Simulation summary

According to r2SCAN, triclinic KGaBr6 in P1, No. 1 (-3% [001] uniaxial strain) has a largest K–ligand distance in the first coordination shell of 3.973 angstrom.